Calculations on the 121Sb Mössbauer spectrum of manganese gold antimonide (MnAuSb2) [#6] with r2SCAN yield a mean isomer shift δ with respect to InSb of -1.82 mm/s.

Calculations on the 121Sb Mössbauer spectrum of Y6GeSb3Se2 [#12] with r2SCAN+rVV10 yield a mean isomer shift δ with respect to InSb of 1.57 mm/s.